Computed values

compound	symmetry	system	method	mean IS (vs. CaSnO3 or SnO2) [mm/s]
Sn3Pt2Sr3	Cmcm, no. 63	recoil-free γ-ray resonance absorption by tin-119	DFT-r2SCAN	1.94
LaSn2Sb2	Cmcm	119Sn Mössbauer spectrum	r2SCAN+rVV10	2.83